Computed values

Q: What does r2SCAN+D3(BJ)-ATM give for YInSe3 in Pnma, orthorhombic?
A: The unit cell volume (Z = 4) is 499.8 Å³.